First-principles data

Ca2BiCrO6 (P21/m) (at 600 K) was studied in r2SCAN+U, where its median heat-carrier MFP equals 15 nm, its median vg of heat-carrying phonons equals 3.2 km s⁻¹ and its median lifetime of the phonons responsible for heat conduction equals 3.6 ps.
Sr₂GaTaO₆ (C2/m) (for T = 300 K) was studied in r2SCAN meta-GGA, where its median heat-carrier MFP equals 3.8 nm, its median vg of heat-carrying phonons equals 2.9 km s⁻¹ and its median lifetime of the phonons responsible for heat conduction equals 1.8 ps.
Within r2SCAN meta-GGA, BaSr₃Sn₂ (Pmc2₁) (for T = 300 K) is found to have a median heat-carrier MFP of 13 nm, a median vg of heat-carrying phonons of 1.6 km s⁻¹ and a median lifetime of the phonons responsible for heat conduction of 7.7 ps.
Within r2SCAN meta-GGA, LaAl(PO₄)₂ (P3̄) (for T = 600 K) is found to have a median heat-carrier MFP of 0.95 nm, a median vg of heat-carrying phonons of 2.7 km s⁻¹ and a median lifetime of the phonons responsible for heat conduction of 0.36 ps.
Within r2SCAN+rVV10, TlDySe2 (R-3m) (at 600 K) is found to have a median heat-carrier MFP of 4.0 nm, a median vg of heat-carrying phonons of 1.6 km s⁻¹ and a median lifetime of the phonons responsible for heat conduction of 2.8 ps.
Y₂CuGe₄O₁₂ (P1̄) (for T = 600 K) was studied in r2SCAN meta-GGA, where its median heat-carrier MFP equals 9.0 nm, its median vg of heat-carrying phonons equals 2.8 km s⁻¹ and its median lifetime of the phonons responsible for heat conduction equals 2.9 ps.
Mg₃CdO₄ (Pmn2₁) (for T = 300 K) was studied in r2SCAN meta-GGA, where its median heat-carrier MFP equals 200 nm, its median vg of heat-carrying phonons equals 3.0 km s⁻¹ and its median lifetime of the phonons responsible for heat conduction equals 59 ps.
Within r2SCAN meta-GGA, LaMg₂NbN₄ (Pmn2₁) (for T = 600 K) is found to have a median heat-carrier MFP of 45 nm, a median vg of heat-carrying phonons of 3.0 km s⁻¹ and a median lifetime of the phonons responsible for heat conduction of 13 ps.
BaSr₂Fe₂O₆ (I4/mmm) (for T = 300 K) was studied in r2SCAN+U, where its median heat-carrier MFP equals 21 nm, its median vg of heat-carrying phonons equals 3.0 km s⁻¹ and its median lifetime of the phonons responsible for heat conduction equals 6.5 ps.
BaTiSi₃O₉ (P6̄c2) (for T = 300 K) was studied in r2SCAN meta-GGA, where its median heat-carrier MFP equals 8.1 nm, its median vg of heat-carrying phonons equals 2.7 km s⁻¹ and its median lifetime of the phonons responsible for heat conduction equals 3.3 ps.
Within r2SCAN+U, MgNiF₄ (I4₁md) (for T = 600 K) is found to have a median heat-carrier MFP of 11 nm, a median vg of heat-carrying phonons of 3.3 km s⁻¹ and a median lifetime of the phonons responsible for heat conduction of 3.0 ps.
Ba₂CaWO₆ (C2/m) (for T = 300 K) was studied in r2SCAN meta-GGA, where its median heat-carrier MFP equals 1.5 nm, its median vg of heat-carrying phonons equals 1.9 km s⁻¹ and its median lifetime of the phonons responsible for heat conduction equals 0.82 ps.